Crystal & Space group & Case & Method & N binding energy (one added atom) [eV] & Effective volume of one added nitrogen atom [Å3] & M_tot(host cell + one N atom) − M_tot(host cell) [μB] \\
\hline
Al10 Ba7 & R-3m & N in an interstitial position (N_i) & r2SCAN & 1.48 & 10.5 & 0.33 \\